| compound | symmetry | system | method | result |
|---|---|---|---|---|
| Li₈PbO₆(21̄1̄6) surface | R3̄, No. 148 | O-terminated, with Li₃O₂ beneath | r²SCAN | filled surface-state level above E_v 0.34 eV; energy of the lowest unoccupied surface state below the CBM 0.39 eV; direction-averaged surface stress (tensile positive) 0.5 N/m |
| β-B2O3 | Cmc21 | (100) surface, ending in O over B | r²SCAN | filled surface-state level above E_v 0.29 eV; energy of the lowest unoccupied surface state below the CBM 0.97 eV; direction-averaged surface stress (tensile positive) -3.0 N/m |
| SrCuF₄(112) surface | I4/mcm, No. 140 | F-terminated, with 2 F, F and Sr₂Cu₂ beneath | r²SCAN | filled surface-state level above E_v 0.46 eV; energy of the lowest unoccupied surface state below the CBM 1.26 eV; direction-averaged surface stress (tensile positive) 1.2 N/m |
| Sr₂ZnHfS₅(010) surface | Cmc2₁, No. 36 | terminated by a half-occupied layer of S, with Zn, S, Sr, Sr, S, S and Hf beneath | r²SCAN | filled surface-state level above E_v 1.18 eV; direction-averaged surface stress (tensile positive) 0.6 N/m |